- BiCd2GaO6 in R3, #146: GGA-PBEsol unit cell volume (hexagonal axes, 30 atoms) 369.1 Å³
- CNP2Ti4 in P-3m1, #164: PET-OMAD-S (machine-learned potential) unit cell volume 96.04 Å³, number of atoms in the cell 8
- Ag8As in I4/mmm, #139: MACE-MPA-0 (machine-learned potential) unit cell volume 325.6 Å³, number of atoms in the cell 18
- WAl in P4/mmm: GGA-PBEsol unit cell volume 30.48 Å³, number of atoms in the cell 2, volume per atom 15.24 Å³
- AlC2Hf in P4/mmm, #123: PW91 unit cell volume (Z = 1) 46.42 Å³, volume per atom 11.60 Å³
- PtSiTa in F-43m, #216: r²SCAN+rVV10 unit cell volume (12 atoms) 212.2 Å³
- Sr4SnPbS6 in C2: SevenNet-l3i5 (machine-learned potential) unit cell volume (24 atoms) 660.2 Å³, volume per atom 27.51 Å³
- Zn2SSe in R3m: optB88-vdW unit cell volume (hexagonal axes) 258.5 Å³, number of formula units Z 3
- TiCoSi in F-43m: SevenNet-l3i5 (machine-learned potential) unit cell volume 170.4 Å³, number of formula units Z 4
- Cs2NbRbTe4 in I-42m, #121: r²SCAN+rVV10 unit cell volume (16 atoms) 720.5 Å³
- MoS3Sr in Pm-3m, #221: rMS-RPBEl unit cell volume (5 atoms) 109.2 Å³
- Be3Mn in Pm-3m, #221: r²SCAN unit cell volume 34.68 Å³, number of atoms in the cell 4
- CuO in C2/c: r²SCAN+U+rVV10 unit cell volume 229.9 Å³, number of atoms in the cell 24
- WPd3In2 in P4/mmm: AM05 unit cell volume (Z = 1) 97.07 Å³, volume per atom 16.18 Å³
- PbSnTe2 in P4/mmm, #123: PW91 unit cell volume 136.7 Å³, number of formula units Z 1
- AlAuSe4Si in I-4, #82: GGA-PBEsol unit cell volume 326.9 Å³, number of formula units Z 2
- Pd2AuZn3 in P4/mmm: OFR2 unit cell volume (6 atoms) 85.92 Å³
- Ge3Si2Sn in F222, #22: GGA-PBE unit cell volume 584.1 Å³, number of formula units Z 4
- CaPb2S2SeSrTe in Pm, #6: PET-OMat-S (machine-learned potential) unit cell volume 237.6 Å³, number of formula units Z 1, volume per atom 29.71 Å³
- AlBGaSb3 in Cm, #8: LDA unit cell volume 288.8 Å³, number of atoms in the cell 12
- Al3Sc2Si2 in C2/m, #12: r²SCAN unit cell volume 236.7 Å³, number of formula units Z 2
- CNi3Zn in Pm-3m, #221: GGA-PBEsol unit cell volume (Z = 1) 51.50 Å³
- In2P4SnZn in I-42m, #121: r²SCAN+rVV10 unit cell volume (16 atoms) 382.6 Å³
- hexagonal-diamond Ge in P63/mmc: LDA unit cell volume 87.27 Å³, number of atoms in the cell 4
- CaMg12 in I4/mmm, #139: r²SCAN+rVV10 unit cell volume (Z = 2) 629.2 Å³
- KN3 in P2/m, #10: r²SCAN unit cell volume (4 atoms) 67.88 Å³, volume per atom 16.97 Å³
- Nb in Fddd: HSE unit cell volume (8 atoms) 145.3 Å³
- YNiIn in C2/m: r²SCAN unit cell volume (12 atoms) 248.5 Å³, volume per atom 20.70 Å³
- Ba6Li16Pd7 in Fm-3m, #225: r²SCAN unit cell volume (Z = 4) 2579 Å³
- CN3Zr4 in Cmmm, #65: LDA unit cell volume 188.6 Å³, number of atoms in the cell 16
- AgPd2Sn in P4mm, #99: GGA-PBEsol unit cell volume 67.61 Å³, number of atoms in the cell 4
- wurtz-stannite CdGeLi2O4: r²SCAN unit cell volume 186.4 Å³, number of atoms in the cell 16, volume per atom 11.65 Å³